Simulation summary

[MACE-MPA-0+D3(BJ) (machine-learned potential)] In3GaN4 (P-43m): conventional cell volume = 116.7 Å³, number of formula units Z = 1
[r2SCAN] Cu2CeSrSi2 (#164): conventional cell volume (6 atoms) = 125.4 Å³, volume per atom = 20.90 Å³